crystal & symmetry & functional & result \\
\hline
MgZnO$_2$ & P-6m2, No. 187 & LDA & unit cell volume 42.90 Å³; number of formula units Z 1 \\
PtB (platinum monoboride) & R-3m, No. 166 & PBE & volume of the conventional unit cell (hexagonal axes) 141.6 Å³; number of atoms in the cell 12; volume per atom 11.80 Å³ \\
rock-salt niobium carbide & Fm-3m, No. 225 & MS2 & conventional cell volume 88.91 Å³; number of atoms in the cell 8; volume per atom 11.11 Å³ \\
Pb$_2$SnTiO$_6$ & P4/mmm, No. 123 & SevenNet-l3i5 (machine-learned potential) & unit cell volume 132.9 Å³; number of formula units Z 1; volume per atom 13.29 Å³ \\
Mn$_3$SiSe$_5$ & C222, No. 21 & r2SCAN+rVV10 & unit-cell volume (Z = 12) 2641 Å³ \\
Rh$_6$InAl$_4$Sn & Amm2, No. 38 & r2SCAN & conventional cell volume (24 atoms) 353.8 Å³ \\
Cu$_2$GaBSi$_2$ & P-6m2, No. 187 & PET-OMAD-S (machine-learned potential) & cell volume V 81.36 Å³; number of atoms in the cell 6 \\
CdS (cadmium sulfide) & P3m1, No. 156 & PBEsol & volume of the conventional unit cell (Z = 14) 691.7 Å³ \\
CsAgF$_5$ & C2/m, No. 12 & PET-MAD-S 1.6 (machine-learned potential) & unit cell volume 246.0 Å³; number of atoms in the cell 14; volume per atom 17.57 Å³ \\
Cs$_2$TaI$_4$Br$_2$ & C2/m, No. 12 & r2SCAN+rVV10 & unit-cell volume 715.3 Å³; number of formula units Z 2; volume per atom 39.74 Å³ \\
VZnAs & C2 & MACE-MPA-0 (machine-learned potential) & unit cell volume 263.5 Å³; number of formula units Z 6; volume per atom 14.64 Å³ \\
BaSnS$_3$ & R-3c, No. 167 & r2SCAN & cell volume V (hexagonal axes, 30 atoms) 761.9 Å³; volume per atom 25.40 Å³ \\
Na$_2$Pb$_2$S$_3$ & I2$_1$3, No. 199 & r2SCAN+rVV10 & volume of the conventional unit cell (Z = 4) 674.2 Å³ \\
Hf$_3$Fe$_2$Ga$_4$ & C2/m, No. 12 & r2SCAN & unit cell volume (18 atoms) 295.9 Å³; volume per atom 16.44 Å³ \\
Mg3MnCl8 & R-3m & r2SCAN+U+rVV10 & conventional cell volume (hexagonal axes) 803.5 Å³; number of atoms in the cell 36 \\
CsTi2Se2 & I4/mmm & r2SCAN & conventional cell volume (10 atoms) 256.7 Å³ \\
GaTlF$_6$ & R-3, No. 148 & r2SCAN-L & cell volume V (hexagonal axes) 317.5 Å³; number of atoms in the cell 24; volume per atom 13.23 Å³ \\
Sc$_3$Rh$_3$Fe$_2$CoCd$_3$ & Imm2, No. 44 & PBEsol & unit cell volume (24 atoms) 371.7 Å³; volume per atom 15.49 Å³ \\
ordered CoGe$_{0.4}$Si$_{0.6}$ & P4/mmm, No. 123 & PBEsol & unit cell volume (10 atoms) 110.5 Å³ \\
CdGaSbSe & R3m, No. 160 & HSE06 & unit cell volume (hexagonal axes, Z = 3) 347.7 Å³; volume per atom 28.98 Å³ \\
SnO$_2$ (tin dioxide) & Pbca, No. 61 & r2SCAN & unit cell volume (24 atoms) 303.1 Å³ \\
ordered Ba$_{0.5}$Sr$_{0.5}$TiO$_3$ & P4mm, No. 99 & PBEsol & cell volume (10 atoms) 122.6 Å³ \\
TaNb5AsBi5 & Imm2 & r2SCAN & conventional cell volume (24 atoms) 531.2 Å³; volume per atom 22.13 Å³ \\
hcp nickel & P6$_3$/mmc, No. 194 & r2SCAN & cell volume V 21.10 Å³; number of atoms in the cell 2 \\